DFT results

| Crystal | Symmetry | Functional | Remark | Refractive index | Birefringence | experimental value |
|---|---|---|---|---|---|---|
| α-B2O3 | P3121 | r²SCAN, of the electrons alone, at long wavelengths | - | 1.656 | 0.023 | refractive index 1.648 (hexagonal, at 589 nm), size of the birefringence 0.033 (hexagonal) |
| calcite-type AlBO3 | R-3c | PBE0, of the electrons alone, at long wavelengths | - | 1.733 | 0.073 | - |
| PbO | No. 129 | PBE0 | of the electrons alone, at long wavelengths | 2.21 | 0.0696 | refractive index 2.665 (litharge), size of the birefringence 0.13 (litharge, at 671 nm, ordinary minus extraordinary index, Li light) |